First-principles data

Formula & Space group & Case & Method & Remark & Result \\
\hline
skutterudite cobalt triphosphide & - & substitutional O impurity at the P site & r²SCAN with HSE06 band edges & - & transition level above valence band (0/-1) 0.01 eV; transition level below conduction band (0/-1) 0.18 eV \\
tetragonal In(101)/trigonal Mg$_4$Nb$_2$O$_9$(0001) interface & - & - & r²SCAN+rVV10 & this method failed a lab check: work of separation & work of separation 0.613 J/m² \\
MgSnSb2 & I-42d & O on Sb's site & r²SCAN+rVV10 with HSE06 band edges & - & emission width at 300 K (electron capture at charge 0) 0.31 eV \\
CuAu-I ordered InGaAs2 & P-4m2 & Be on Ga's site next to a vacancy of In, an ordered alloy & r²SCAN & Be_Ga–v_In(0) can rearrange into a lower defect; the host may rearrange around Be_Ga–v_In(0); Be_Ga–v_In can rearrange into a lower defect & transition level above valence band (0/-2) 0.29 eV \\
Pd$_5$Al$_4$Sn$_2$ & P$\bar{3}$m1 & - & r²SCAN & - & bulk modulus 125 GPa \\
K$_2$ZnMnF$_6$ & Fm$\bar{3}$m & - & r²SCAN+U & - & largest spin moment within a sphere 4.24 μB \\
TaSi$_2$/Si(110), with segregated Se & - & - & r²SCAN with HSE06 band edges & this method failed its lab check & electron barrier 0.24 eV; hole barrier 0.88 eV \\
LaTa3O9 & C2/m & Cl on O's site, site 4i at 0.32 0 0.0, in the growth that favours it most & r²SCAN with HSE06 band edges & - & formation energy with Fermi level in mid gap -0.16 eV \\
tetragonal BaSrTi$_2$O$_6$(110) [perovskite (100)]/cubic Si(100) interface & - & - & r²SCAN+rVV10 & - & work of separation 1.58 J/m²; shortest distance across 1.71 Å \\
MgAgCl$_3$ & P2$_1$/m & - & AK13 & - & mean electronic relative permittivity 2.714; long-wavelength refractive index (mean over directions) 1.648 \\
Zn$_3$P$_2$S$_8$ & P$\bar{4}$n2 & substitutional In impurity at the Zn site, Wyckoff position 4h (0, 0.5, 0.02) & r²SCAN with HSE06 band edges & further charges may be stable & transition level above valence band (+1/-1) 2.47 eV; transition level below conduction band (+1/-1) 0.99 eV \\
CaMg$_2$Bi$_2$ & P$\bar{3}$m1 & - & optB86b-vdW & - & calculated least direct gap 0.59 eV \\